Simulation summary

Compound  Symmetry  Case  Theory  Result
orthorhombic yttrium iridium boride Y₃Ir₈B₆  Fmmm  -  DFT (r2SCAN)  C44 118 GPa; C55 116 GPa; C66 134 GPa
monoclinic cesium gallium titanium oxide CsGaTiO₄  Cm  -  DFT (r2SCAN)  electric field gradient Vzz at Ga -3.39 ×10²¹ V/m²; (Vxx − Vyy)/Vzz at the Ga site 0.47; absolute value of the nuclear quadrupole coupling constant of gallium 14.0 MHz; highest ν_NQR(Ga) 7.26 MHz; electric field gradient Vzz at Ti 2.34 ×10²¹ V/m²; (Vxx − Vyy)/Vzz at the Ti site 0.32
AgPbBiCl6  P-31c  -  r²SCAN shifted to the HSE06 gap with spin–orbit coupling  theoretical onset energy in excess of the band gap Eg 0.18 eV; direct absorption onset at α = 10 μm⁻¹ 2.93 eV; direct-transition absorption coefficient α(589 nm) 0.00 per μm; maximum theoretical PV efficiency for a 0.5-micrometer-thick absorber (direct absorption only) 8.8 %
orthorhombic Si₂CN₄  Aea2  vacant Si site (VSi), equilibrated with the crystal's decomposition phases  r²SCAN with HSE06 band edges  defect formation energy at the valence band maximum (q = -4) 19.84 eV